Simulation summary

crystal	space group	system	theory	remark	result
rhombohedral K2HgZnBr6	No. 146	-	r2SCAN+rVV10	-	number of 3p electrons per potassium atom in filled states 6.0; barycentre of the filled part of the K 3p band referenced to the valence band edge E_v -11.87 eV; number of 5d electrons per mercury atom in filled states 10; barycentre of the filled part of the Hg 5d band referenced to the valence band edge E_v -5.47 eV; number of 3d electrons per zinc atom in filled states 10; barycentre of the filled part of the Zn 3d band referenced to the valence band edge E_v -5.54 eV
cubic CuBe2	No. 227	mobile holes (h⁺)	r2SCAN with spin–orbit coupling	The undoped crystal's own electrons and holes change the coefficient by 10 μV/K or more up to 10²¹ per cm³ at 300 K, up to 10²¹ at 600 K and up to 10²¹ at 900 K, and the second set's often at heavier doping and lower temperature too. Those values, of which some even have their sign reversed, hang on the overlap, and on giving electrons and holes the same relaxation time. r2SCAN can close a real gap	Seebeck coefficient at 900 K and a carrier concentration of 1e+18 cm⁻³ -1 μV/K; Seebeck coefficient at 900 K and a carrier concentration of 1e+19 cm⁻³ -1 μV/K; Seebeck coefficient at 900 K and a carrier concentration of 1e+20 cm⁻³ -1 μV/K; Seebeck coefficient at 900 K and a carrier concentration of 1e+21 cm⁻³ 0 μV/K
orthorhombic CdSnS2	No. 38	-	r2SCAN+rVV10	-	minimum optical phonon frequency ω_min at the Γ point (imaginary modes negative) 44.32 1/cm
ordered Hf0.5Zr0.5O2	No. 7	F_O-H_i pair, alloy in an ordered configuration	r2SCAN	-	association energy (F_O⁺ + H_i⁺ ⇌ (F_O–H_i)²⁺, isolated defects minus complex) -0.09 eV; association energy (F_O⁺ + H_i⁻ ⇌ (F_O–H_i)⁰, isolated defects minus complex) 0.32 eV; association energy (F_O⁻ + H_i⁻ ⇌ (F_O–H_i)²⁻, isolated defects minus complex) 0.76 eV
hexagonal Mn4AuGeC2	No. 187	-	r2SCAN	-	Mn 3d PDOS at E_F (states/eV/Mn atom) 0.66; Au 5d PDOS at E_F (states/eV/Au atom) 0.049; Ge 4s PDOS at E_F (states/eV/Ge atom) 0.036; Ge 4p PDOS at E_F (states/eV/Ge atom) 0.18; C 2p PDOS at E_F (states/eV/C atom) 0.13
trigonal SrYPt2P2	No. 164	-	r2SCAN	-	real part of the dielectric constant at a wavelength of 633 nm -3.1; ε_2 at 633 nm 8.5
TaRuP	Pnma	(210) surface, ending in P over Ta	r2SCAN	-	direction-averaged surface stress (tensile positive) 2.9 N/m
Ag2HgSnTe2S2	C2	holes	r2SCAN with spin–orbit coupling	The undoped crystal's own electrons and holes change the coefficient by 10 μV/K or more up to 10¹⁸ per cm³ at 300 K, up to 10¹⁹ at 600 K and up to 10²⁰ at 900 K, and the second set's often at heavier doping and lower temperature too. Those values, of which some even have their sign reversed, hang on the gap, and on giving electrons and holes the same relaxation time. r2SCAN usually makes a gap too narrow. HSE06 gives these bands a gap of 0.58 eV	max. power factor/τ (Seebeck magnitude ≥ 100 μV/K, T = 300 K) 12 ×10¹⁰ W/(m K² s)
PbOs2O2Cl6	Immm	-	r2SCAN+rVV10	-	E_coh 4.11 eV per atom; ρ 6.22 g/cm³
monoclinic MoSTe	No. 8	-1.5% [010] uniaxial strain	PET-OMat-S+D3(BJ) (machine-learned potential)	without LO-TO splitting	highest Γ-point phonon frequency 420 1/cm
tetragonal BaMg2PdAl	No. 123	-	r2SCAN	-	density of states at the Fermi level 0.26 per eV per atom
tetragonal Co3Pd2	No. 123	keeping the Co3Ni2 lattice	MACE-MPA-0 (machine-learned potential)	-	C44 213.7 GPa; ν_VRH 0.335; polycrystalline longitudinal sound velocity 7.639 km s⁻¹; v_t (polycrystal) 3.803 km s⁻¹; θ_D from the mean sound velocity 572.1 K